DFT results

With PBEsol+SOC, we obtain for NiAs-type PtSn (P63/mmc) a cell volume V of 80.00 Å³, a number of atoms in the cell of 4 and a volume per atom of 20.00 Å³.

With DFT (PBE), we obtain for nitratine (NaNO<sub>3</sub>) (R-3c) a cell volume V (hexagonal axes) of 396.3 Å³, a number of formula units Z of 6 and a volume per atom of 13.21 Å³.